triclinic BaAg2HfSe3S (space group P1)
functional: DFT (PBEsol)
unit cell volume (8 atoms): 210.7 Å³

monoclinic SeOBr2 (seleninyl bromide) (space group P21/c)
functional: r²SCAN+D4
unit cell volume: 457.9 Å³
number of formula units Z: 4

tetragonal Rb2HCl (space group P4/mmm)
functional: DFT-LDA
unit cell volume (4 atoms): 121.2 Å³

tetragonal GeSb2Te4 (GST-124) (space group I-4m2)
functional: rev-vdW-DF2
unit cell volume (14 atoms): 445.4 Å³

hexagonal CaAuAs (space group P-6m2)
functional: optB88-vdW
unit cell volume (3 atoms): 69.01 Å³
volume per atom: 23.00 Å³

Ag2MoO4 (space group Fd-3m)
functional: r2SCAN meta-GGA
unit cell volume (Z = 8): 804.7 Å³

monoclinic Zn2HgO3 (space group C2/m)
functional: GAM
unit cell volume (12 atoms): 158.5 Å³

Mg3CdO4 (space group Pm-3m)
functional: CHGNet 0.3.0 (machine-learned potential)
unit cell volume: 87.78 Å³
number of formula units Z: 1